Computed values

PET-OMat-S (machine-learned potential) gives trigonal VZr$_{2}$N$_{3}$ (space group P$\bar{3}$m1, trigonal) a lowest optical phonon at the zone centre (negative if imaginary) of 134.6 cm⁻¹.

PBEsol predicts that trigonal GaAl$_{2}$PAs$_{2}$ (space group P3m1, trigonal) has a lowest optical phonon at the zone centre (negative if imaginary) of 61.34 cm⁻¹, a mean lattice thermal conductivity at 300 K of 30.84 W/(m K), a lattice thermal conductivity across the c axis at 300 K of 35.35 W/(m K), a lattice thermal conductivity along the c axis at 300 K of 21.81 W/(m K) and a mean lattice thermal conductivity at 300 K with a single isotope of each element of 31.16 W/(m K).

r2SCAN gives orthorhombic ZrTiN (space group Pmn2$_{1}$, orthorhombic) a lowest optical phonon at the zone centre (negative if imaginary) of 61.88 cm⁻¹.

PBEsol predicts that tetragonal NbRuRhGa (space group P4mm, tetragonal) has a lowest optical phonon at the zone centre (negative if imaginary) of 124.3 cm⁻¹.

PBEsol gives cubic SnIn$_{2}$ (space group Fm$\bar{3}$m, cubic) a lowest optical phonon at the zone centre (negative if imaginary) of 89.68 cm⁻¹.

PBE predicts that wurtzite CdS (space group P6$_{3}$mc, hexagonal) has a lowest optical phonon at the zone centre (negative if imaginary) of 43.74 cm⁻¹.

PET-OMat-S (machine-learned potential) gives half-Heusler HfNiSi (under 8 GPa) a lowest optical phonon at the zone centre (negative if imaginary) of 259.2 cm⁻¹, a mean lattice thermal conductivity at 300 K of 44.07 W/(m K) and a mean lattice thermal conductivity at 300 K with a single isotope of each element of 44.94 W/(m K).

PBEsol predicts that tetragonal TiTaRuAl (space group P4mm, tetragonal) has a lowest optical phonon at the zone centre (negative if imaginary) of 126.5 cm⁻¹.